{"formula": "cubic Sr2TiTaO6", "sg": "No. 225", "case": "Rb at the Sr position (Rb_Sr), 1 in 8", "xc": "PBEsol+DMFT", "maximum long-time d-shell magnetic moment in the paramagnetic phase [μB]": 0.258, "instantaneous d-shell moment (maximum over sites) [μB]": 1.273}
{"formula": "CsLiMnTe2", "sg": "I-4m2", "case": "+1.6% biaxial strain in the (001) plane, other dimensions held", "xc": "PBEsol+DMFT", "remark": "not the ground state", "maximum long-time d-shell magnetic moment in the paramagnetic phase [μB]": 4.822, "instantaneous d-shell moment (maximum over sites) [μB]": 4.841}
{"formula": "orthorhombic Co2Te2ClBr", "sg": "No. 25", "case": "neutral antisite Te on the Co sublattice (Te_Co) (next to 2 Br and 4 Te), 24-atom cell", "xc": "PBEsol+DMFT", "maximum long-time d-shell magnetic moment in the paramagnetic phase [μB]": 0.261, "instantaneous d-shell moment (maximum over sites) [μB]": 1.370}
{"formula": "tetragonal YMn2C2", "sg": "No. 139", "xc": "PBEsol+DMFT", "maximum long-time d-shell magnetic moment in the paramagnetic phase [μB]": 0.441, "instantaneous d-shell moment (maximum over sites) [μB]": 1.902, "quasiparticle mass enhancement": 1.466}